Simulation summary

| formula | space group | method | magnetic moment [μB/atom] |
|---|---|---|---|
| NiB4O7 | Cmcm | r2SCAN+U | 0.0 |
| Fe2Y3Si4 | C2/m, monoclinic | DFT-r2SCAN | 0.0 |